Computed values

elemental selenium (P3121, trigonal)
functional: DFT-r2SCAN
remark: doubtful: it relaxed to a cell whose proportions differ from the given one's by over 8%
unit cell volume (3 atoms): 85.86 Å³

alpha-calcium difluoride
functional: AFQMC
cell volume (Z = 4): 162.0 Å³